Simulation summary

At the HSE level, InAlSb2 in P-4m2 shows a unit cell volume (4 atoms) of 128.1 Å³.
According to r²SCAN, Ca2Rh2H5 (calcium rhodium hydride) in P4/mmm has a unit cell volume of 93.15 Å³, a number of atoms in the cell of 9 and a volume per atom of 10.35 Å³.
According to r2SCAN+D3(BJ), Se in P2_1/c has a unit cell volume (32 atoms) of 975.1 Å³ and a volume per atom of 30.47 Å³.
According to r²SCAN, RbSbSe2 in P-1 has a unit cell volume (Z = 4) of 544.0 Å³.
According to r²SCAN, the K-Cu-Au compound K14Cu30Au15 in P4/mmm has a unit cell volume of 1177 Å³ and a number of formula units Z of 1.
According to PET-OMat-S (machine-learned potential), VSe (vanadium selenide) in Cmcm (remark: doubtful: it relaxed to a cell whose proportions differ from the given one's by over 8%) has a unit cell volume of 143.5 Å³ and a number of atoms in the cell of 8.
At the GGA-PBEsol level, TaPd5Si (tantalum palladium silicide) in P4/mmm shows a unit cell volume of 105.0 Å³ and a number of formula units Z of 1.
According to r2SCAN+rVV10, Cs2RbMnCl6 (cesium rubidium manganese chloride) in I4/m has a unit cell volume (Z = 2) of 630.8 Å³ and a volume per atom of 31.54 Å³.
At the revPBE level, fluorite-type AuGa2 shows a unit cell volume of 247.9 Å³ and a number of formula units Z of 4.
According to r²SCAN, the Ti-Ta-W compound TiTaW6 in P4/mmm has a unit cell volume of 128.3 Å³, a number of formula units Z of 1 and a volume per atom of 16.04 Å³.
At the AM05 level, Ir3In in Pm-3m shows a unit cell volume (4 atoms) of 60.71 Å³.
At the r²SCAN level, rosiaite-type CaSb2O6 shows a unit cell volume (9 atoms) of 120.4 Å³ and a volume per atom of 13.38 Å³.